Simulation summary

At the LDA level, Ge2SSe in R-3m shows a volume of the conventional unit cell (hexagonal axes, 12 atoms) of 239.0 Å³ and a volume per atom of 19.92 Å³.
At the r2SCAN+rVV10 level, SnSc4Te7 (tin scandium telluride) in P-3m1 shows a volume of the conventional unit cell (Z = 1) of 364.9 Å³.
According to PBE+U, Mg2VO4 (magnesium vanadium oxide) in I4_1/amd has a volume of the conventional unit cell of 299.9 Å³ and a number of formula units Z of 4.
At the r2SCAN level, HfW2 intermetallic in P6_3/mmc shows a volume of the conventional unit cell (12 atoms) of 218.6 Å³ and a volume per atom of 18.22 Å³.
At the PBE level, Li3Si (lithium silicide) in Cm shows a volume of the conventional unit cell of 511.0 Å³ and a number of formula units Z of 8.
According to r2SCAN, Ba2AuInO4 (barium gold indium oxide) in P4/mmm has a volume of the conventional unit cell (8 atoms) of 147.7 Å³ and a volume per atom of 18.46 Å³.
At the HSE06 level, BiCdClO2 in P2_1/m shows a volume of the conventional unit cell of 195.5 Å³ and a number of atoms in the cell of 10.
At the r2SCAN level, LaNiAu in C2/m shows a volume of the conventional unit cell of 266.0 Å³ and a number of atoms in the cell of 12.
According to HSE06, Hf2Au4Cd3 intermetallic in P-3m1 has a volume of the conventional unit cell (9 atoms) of 173.1 Å³.
At the rigid-ion Morse (force field) level, MgCoO2 (magnesium cobalt oxide) in R3m (remark: not the ground state) shows a volume of the conventional unit cell (hexagonal axes, 24 atoms) of 289.7 Å³ and a volume per atom of 12.07 Å³.
At the rVV10 level, HfS4Se2Sn2 in P-3m1 shows a volume of the conventional unit cell of 220.7 Å³, a number of formula units Z of 1 and a volume per atom of 24.52 Å³.
According to PBE+D3(BJ), Mo2Nb2S3Se2Te3 in Pm has a volume of the conventional unit cell of 251.8 Å³, a number of formula units Z of 1 and a volume per atom of 20.98 Å³.
At the r2SCAN+SOC level, Rb3VSe4 (rubidium vanadium selenide) in I-43m shows a volume of the conventional unit cell of 561.1 Å³, a number of atoms in the cell of 16 and a volume per atom of 35.07 Å³.
According to MACE-MPA-0 (machine-learned potential), CuPb2As3 (copper lead arsenide) in Cc has a volume of the conventional unit cell (24 atoms) of 675.8 Å³.
At the PET-OMat-S (machine-learned potential) level, YRu2Ge2 (yttrium ruthenium germanide) in I4/mmm shows a volume of the conventional unit cell of 179.4 Å³, a number of formula units Z of 2 and a volume per atom of 17.94 Å³.
At the SevenNet-0 (machine-learned potential) level, RbAgGaF6 (rubidium silver gallium fluoride) in C2 (remark: doubtful) shows a volume of the conventional unit cell of 334.1 Å³ and a number of formula units Z of 2.
At the r2SCAN+rVV10 level, Au2CuGeP2 in Pc shows a volume of the conventional unit cell (72 atoms) of 1311 Å³.
At the PBEsol level, fcc Ti shows a volume of the conventional unit cell (4 atoms) of 66.75 Å³.
According to HSE06, AgCu2Al3 intermetallic in P-3m1 has a volume of the conventional unit cell (6 atoms) of 86.84 Å³.
According to r2SCAN+rVV10, GeS2 in P4_2/nmc has a volume of the conventional unit cell of 133.0 Å³ and a number of atoms in the cell of 6.
According to r2SCAN, CsVW2N6 (cesium vanadium tungsten nitride) in I4_1/a has a volume of the conventional unit cell of 3219 Å³ and a number of formula units Z of 16.
At the r2SCAN level, In3WN5 (indium tungsten nitride) in P2_1 shows a volume of the conventional unit cell (36 atoms) of 592.2 Å³.
At the rev-vdW-DF2 level, BCl2Ti2 in R-3m shows a volume of the conventional unit cell (hexagonal axes, 15 atoms) of 241.6 Å³.
According to r2SCAN+rVV10, BaAl2O4 in P6322 has a volume of the conventional unit cell (14 atoms) of 206.4 Å³.